DFT results

r²SCAN+rVV10 predicts that C13H19F2NO5 (P-1) has an electrons per atom (filled shells, C 2p) of 2.7, a band centre from the valence band top (filled shells, C 2p) of -4.76 eV, an electrons per atom (filled shells, H 1s) of 0.7, a band centre from the valence band top (filled shells, H 1s) of -5.19 eV, an electrons per atom (filled shells, O 2p) of 4.6 and a band centre from the valence band top (filled shells, O 2p) of -3.85 eV.